Simulation summary

| Formula | Symmetry | Case | Method | Average strain perpendicular to the loading direction [%] |
|---|---|---|---|---|
| MgZn3Zr4Rh4 | #107 | uniaxial [001] strain of -1.6% | r2SCAN | 0.533 |
| Li2CdSiTe4 | #121 | uniaxial [001] strain of -2.25% | HSE06 | 0.682 |
| In4Ga3AlAs8 | #115 | uniaxial [110] strain of -1.5% | HSE06 | 0.435 |
| Mn3CoFe6Ni6 | #107 | uniaxial [001] strain of +1.5% | PBEsol | -0.403 |
| BeSe | #136 | uniaxial [001] strain of +1% | r2SCAN | -0.260 |
| Cu2HgSnS4 | I-42m | -2% uniaxial strain along [110] | r2SCAN | 0.670 |
| InGaAl2N4 | #166 | uniaxial [0001] strain of -2% | r2SCAN | 0.302 |